Calculated properties

rhombohedral Sb, +3% biaxial strain in the (10-10) plane, other dimensions held
functional: HSE12s
lowest optical phonon frequency at Γ (imaginary shown as negative): 126.5 cm⁻¹

PbCl2-type BaBrCl, (101) facet, Br-terminated, with Ba beneath
functional: r2SCAN+rVV10
specific surface energy: 0.40 J/m²

tetragonal ordered Hf₀.₈Ti₀.₂N in I4/m, (310) facet, Hf₄TiN₅-terminated, with Hf₄TiN₅ beneath
functional: DFT-r2SCAN
outward relaxation of surface Hf atoms relative to the slab center: -0.10 Å
outward relaxation of surface N atoms relative to the slab center: 0.06 Å
outward relaxation of surface Ti atoms relative to the slab center: -0.22 Å

rhombohedral HfGaS₂ in R-3m
functional: DFT-HSE06
calculated electronic band gap: 0.00 eV

half-Heusler NbRuSb, Te-on-Sb substitution
functional: r2SCAN with HSE06 band edges
remark: further charges may be stable
(1+/0) defect level above the top of the valence band: 1.01 eV
(1+/0) defect level below the bottom of the conduction band: 0.00 eV

orthorhombic Ca₂Al₂Hf₂O₉ in Pbcn, Sc-on-Hf substitution
functional: r2SCAN with HSE06 band edges
number of unpaired electrons in the +2 charge state: 1
number of unpaired electrons in the +1 charge state: 0.00
number of unpaired electrons in the 0 charge state: 1
number of unpaired electrons in the -1 charge state: 0.00

triclinic C₂₀H₅F₅ in P-1
functional: r2SCAN+rVV10
effective mass of electrons at an angle of 24° to [011]: 6.0 m0
electron effective mass me* at 4° from a: 9.1 m0

BaAl(BO3)F2 in P63/m, at 600 K
functional: DFT-r2SCAN
lattice thermal conductivity along the a axis within a single 100 nm grain: 1.7 W/m-K
lattice thermal conductivity κL of an individual 100 nm crystallite along the b axis: 1.7 W/m-K
lattice thermal conductivity κL of an individual 100 nm crystallite along the c axis: 1.1 W/m-K

cubic BaNpF₆ in Fm-3m
functional: DFT-r2SCAN
μ_0M_s: 0.16 T

monoclinic Sr₂Cu₂MgZrSe₆ in P2₁/c, (10-1) facet, against: TiO2
functional: HSE06, as a correction to r2SCAN
remark: about 1.0 eV more on a face of like energy
surface ionisation energy calculated with HSE06: 4.62 eV
E_vac − EC (HSE06): 3.29 eV

monoclinic Na₂LiLu₃S₆ in C2/m
functional: DFT-r2SCAN
low-frequency dielectric constant: 17.1

monoclinic La₂Sn₅ in P2/m
functional: DFT-PBEsol
DOS within ~0.4 eV of EF: 0.492 states/eV per atom